Simulation summary

Task: estimate the r2SCAN result for Mo4AlSi3Ge4 (Imm2).
Answer: mean distance from Si to its 10 nearest neighbours 2.676 Å